orthorhombic BiZnInS4 in Imma, holes / r2SCAN with spin–orbit coupling (remark: The undoped crystal's own electrons and holes change the coefficient by 10 μV/K or more up to 10¹⁹ per cm³ at 900 K, and the second set's often at heavier doping and lower temperature too. Those values hang on the gap, and on giving electrons and holes the same relaxation time. r2SCAN usually makes a gap too narrow. HSE06 gives these bands a gap of 1.20 eV) / Seebeck coefficient at 300 K (doping 1e+18 per cm³) 646 μV/K / Seebeck coefficient at 300 K (doping 1e+19 per cm³) 449 μV/K / Seebeck coefficient at 300 K (doping 1e+20 per cm³) 260 μV/K / Seebeck coefficient at 300 K (doping 1e+21 per cm³) 88 μV/K
cubic Li2IrIn in F-43m, holes / r2SCAN with spin–orbit coupling (remark: The undoped crystal's own electrons and holes change the coefficient by 10 μV/K or more up to 10²¹ per cm³ at 300 K, up to 10²¹ at 600 K and up to 10²¹ at 900 K, and the second set's often at heavier doping and lower temperature too. Those values, of which some even have their sign reversed, hang on the overlap, and on giving electrons and holes the same relaxation time. HSE06 gives these bands no gap) / Seebeck coefficient at 300 K (doping 1e+18 per cm³) -5 μV/K / Seebeck coefficient at 300 K (doping 1e+19 per cm³) -5 μV/K / Seebeck coefficient at 300 K (doping 1e+20 per cm³) -5 μV/K / Seebeck coefficient at 300 K (doping 1e+21 per cm³) -6 μV/K
rhombohedral Ge2O3 in R-3, n-type carriers / HSE06 with spin–orbit coupling / Seebeck coefficient at 300 K (doping 1e+18 per cm³) -677 μV/K / Seebeck coefficient at 300 K (doping 1e+19 per cm³) -478 μV/K / Seebeck coefficient at 300 K (doping 1e+20 per cm³) -281 μV/K / Seebeck coefficient at 300 K (doping 1e+21 per cm³) -96 μV/K
monoclinic BaSrGaGeN in P21/m, holes / HSE06 with spin–orbit coupling / Seebeck coefficient at 300 K (doping 1e+18 per cm³) 457 μV/K / Seebeck coefficient at 300 K (doping 1e+19 per cm³) 265 μV/K / Seebeck coefficient at 300 K (doping 1e+20 per cm³) 104 μV/K / Seebeck coefficient at 300 K (doping 1e+21 per cm³) 12 μV/K
LaY2In3Te6 in C2/m, electrons / HSE06 with spin–orbit coupling / Seebeck coefficient at 300 K (doping 1e+18 per cm³) -552 μV/K / Seebeck coefficient at 300 K (doping 1e+19 per cm³) -365 μV/K / Seebeck coefficient at 300 K (doping 1e+20 per cm³) -182 μV/K / Seebeck coefficient at 300 K (doping 1e+21 per cm³) -47 μV/K
orthorhombic Cu3TaSe2S2 in Cmm2, n-type carriers / HSE06 with spin–orbit coupling / Seebeck coefficient at 300 K (doping 1e+18 per cm³) -630 μV/K / Seebeck coefficient at 300 K (doping 1e+19 per cm³) -432 μV/K / Seebeck coefficient at 300 K (doping 1e+20 per cm³) -241 μV/K / Seebeck coefficient at 300 K (doping 1e+21 per cm³) -81 μV/K
cubic ordered Mg0.125Cd0.875Te in F-43m, holes / r2SCAN with spin–orbit coupling / Seebeck coefficient at 300 K (doping 1e+18 per cm³) 479 μV/K / Seebeck coefficient at 300 K (doping 1e+19 per cm³) 284 μV/K / Seebeck coefficient at 300 K (doping 1e+20 per cm³) 115 μV/K / Seebeck coefficient at 300 K (doping 1e+21 per cm³) 31 μV/K
CdI2-type silicon disulfide in P-3m1, holes / r2SCAN with spin–orbit coupling / Seebeck coefficient at 300 K (doping 1e+18 per cm³) 680 μV/K / Seebeck coefficient at 300 K (doping 1e+19 per cm³) 482 μV/K / Seebeck coefficient at 300 K (doping 1e+20 per cm³) 288 μV/K / Seebeck coefficient at 300 K (doping 1e+21 per cm³) 121 μV/K